Computed values

1. zinc-blende GaSb (space group F-43m), (110) surface, ending in GaSb over GaSb, from the bulk band edges: r²SCAN+rVV10 surface ionization energy 4.7 eV; vs measured: surface ionisation energy 4.76 eV (single crystal, (110) face, photoelectric threshold)
2. cubic Mg4B6O12S (space group I-43m, #217), temp. 300 K: r2SCAN frequency ω at which the normalized cumulative κL of 100 nm grains reaches 50% 141 cm⁻¹, frequency ω at which the normalized cumulative κL of 100 nm grains reaches 90% 467 cm⁻¹
3. triclinic Mg2TaNb2O8 (space group P-1, #2): r2SCAN mean Mg Bader volume 4.7 Å^3, mean Ta Bader volume 9.7 Å^3, mean Nb Bader volume 10.8 Å^3, mean O Bader volume 13.2 Å^3
4. ScCoRuGe (space group F-43m): HSE06 calculated band gap 0.0 eV
5. cubic LiCo2Si (space group Fm-3m, #225): r²SCAN+rVV10 density of states within about 0.4 eV of the Fermi energy 0.534 states/eV per atom
6. monoclinic Ca2CrPO7 (space group Cm, #8), V_{O} (q = 0) (site 2 of 5), 33-atom supercell: PBEsol density of states within about 0.4 eV of the Fermi energy 0.238 states/eV per atom, electron spin polarization in an energy window around EF 97.97 %, total spin moment per cell 3 μB, maximum site-projected spin moment 0.817 μB
7. BaIn(BF4)F2 (space group P1): r2SCAN mean Ba Bader volume 24.2 Å^3, mean In Bader volume 29.9 Å^3, mean B Bader volume 1.0 Å^3, mean F Bader volume 14.9 Å^3
8. cubic Ti2O3 (space group Ia-3, #206), fixed Mn2O3 cell: LDA density of states within about 0.4 eV of the Fermi energy 0.832 states/eV per atom, electron spin polarization in an energy window around EF 3.75 %, maximum site-projected spin moment 0.362 μB
9. tetragonal Rh4CuAl5 (space group P4/mmm, #123): r2SCAN 400–700 nm absorption cross section per volume of a sphere in water in the small-particle limit 20 μm²/μm³, 700–1350 nm absorption cross section per volume of a sphere in water in the small-particle limit 4.8 μm²/μm³
10. CuAu-ordered CuAlSe2, mobile holes (h⁺): HSE06 + SOC maximum PF/τ at room temperature 9.7 ×10¹⁰ W/(m K² s), maximum PF/τ at 600 K 30 ×10¹⁰ W/(m K² s), maximum PF/τ at 900 K 56 ×10¹⁰ W/(m K² s)
11. tetragonal LaCu4P3 (space group P4/mmm, #123), O_{P} (4-fold site), 1 out of 12: PBEsol density of states within about 0.4 eV of the Fermi energy 0.333 states/eV per atom
12. monoclinic KFe(SeO4)2 (space group C2/m, #12): r²SCAN+U shifted to the HSE06 gap E_onset (direct absorption, α = 1/μm) 4.11 eV, calculated absorption threshold measured from the band-gap energy 0.26 eV, E_onset (direct absorption, α = 10/μm) 4.32 eV, direct optical absorption coefficient α at λ = 589 nm 0.00 per μm, ideal PCE at 0.5 μm absorber thickness (direct transitions only) 0.0 %